First-principles data

Calculations on BRh2 (Pbcn, orthorhombic) (spin-orbit: if heavy) with r2SCAN with the coupling to phonons yield a r2SCAN electronic specific heat coefficient γ, including any spin-orbit correction of 8.57 mJ/(mol K²).